{"compound": "CsLiTa2O6", "space_group": "Fm-3m", "method": "GGA-PBEsol", "unit-cell volume [Å³]": 520.4, "number of formula units Z": 4, "volume per atom [Å³]": 13.01}
{"compound": "AgGaSe2", "space_group": "P-4m2", "method": "GGA-PBEsol", "conventional cell volume (Z = 1) [Å³]": 97.23, "volume per atom [Å³]": 24.31}